Calculated properties

| Formula | Space group | Case | Functional | Remark | κ$_L$,c(300 K) [W/(m K)] |
|---|---|---|---|---|---|
| GaSnO3 | P-31m | - | DFT-r2SCAN | doubtful | 17.13 |
| Al2AsBi | R3m | - | DFT-PBEsol | doubtful | 5.014 |
| monoclinic AlBN$_2$ | No. 6 | at 10 GPa | rev-vdW-DF2 | doubtful: two programs disagree under rev-vdW-DF2 | 129.1 |